{"compound": "Os2MgZn4Ga", "space_group": "R-3m", "method": "PET-MAD-S 1.6 (machine-learned potential)", "unit cell volume (hexagonal axes, Z = 3) [Å³]": 340.8, "volume per atom [Å³]": 14.20}
{"compound": "Nb₂WVO₈", "space_group": "Cmmm, no. 65", "method": "HSE06", "remark": "not the ground state; doubtful", "unit cell volume (Z = 2) [Å³]": 269.4}
{"compound": "TiV₂Sn", "space_group": "Ama2, no. 40", "method": "PBEsol", "unit cell volume [Å³]": 248.9, "number of formula units Z": 4, "volume per atom [Å³]": 15.56}
{"compound": "HgSb₄S₈", "space_group": "C2/c, no. 15", "method": "HSEsol", "unit cell volume (Z = 8) [Å³]": 2478}
{"compound": "Gd₂CoGa₃", "space_group": "P6/mmm, no. 191", "method": "r2SCAN", "unit cell volume [Å³]": 238.4, "number of formula units Z": 2, "volume per atom [Å³]": 19.87}
{"compound": "CdHgTe₂", "space_group": "P-4m2, no. 115", "method": "PET-MAD-S 1.6 (machine-learned potential)", "unit cell volume (4 atoms) [Å³]": 141.4}
{"compound": "LiNiIn₂", "space_group": "Fm-3m, no. 225", "method": "r2SCAN", "unit cell volume [Å³]": 256.8, "number of formula units Z": 4}
{"compound": "AuSnBi", "space_group": "Cm, no. 8", "method": "PBEsol", "unit cell volume (6 atoms) [Å³]": 159.1}
{"compound": "CsRbMgPb", "space_group": "P4/nmm, no. 129", "method": "r2SCAN", "unit cell volume (8 atoms) [Å³]": 420.6}
{"compound": "ZnBiP", "space_group": "P3m1, no. 156", "method": "HSE06", "unit cell volume [Å³]": 64.20, "number of formula units Z": 1}
{"compound": "NiBe3", "space_group": "P4/mmm", "method": "r2SCAN", "unit cell volume [Å³]": 100.4, "number of atoms in the cell": 12}
{"compound": "V₃As₂Se₃", "space_group": "P2₁/m, no. 11", "method": "r²SCAN+rVV10", "unit cell volume [Å³]": 622.1, "number of formula units Z": 4}